First-principles data

crystal, space group, theory, result
La2YCu, "P4mm, #99", r2SCAN meta-GGA, total magnetic moment 0.00 μB per formula unit
UOs2BeSi, "P4/nmm, #129", r2SCAN meta-GGA, total magnetic moment per formula unit 2.04 μB